Calculated properties

formula; symmetry; theory; distance to the convex hull [meV per atom]; cohesive energy [eV per atom]; density [g/cm3]; E_form (SOC) [eV per atom]
IrCdNa₂F₈; Cmmm; r2SCAN; 57; 3.78; 4.86; -2.354